Calculations on TiC(100)/1L-MoS₂ with r2SCAN+rVV10 yield an unrelaxed work of adhesion of 0.450 J m-2, a vertical distance between the monolayer and the surface of 3.115 Å, a WF of the contact of 4.659 eV and a shift of the vacuum level caused by the 2D overlayer of 0.080 eV.

Calculations on Co(0001)/1L-MoS₂ with r2SCAN+rVV10 yield an unrelaxed work of adhesion of 1.29 J m-2, a vertical distance between the monolayer and the surface of 2.18 Å, a WF of the contact of 5.18 eV and a shift of the vacuum level caused by the 2D overlayer of -0.301 eV.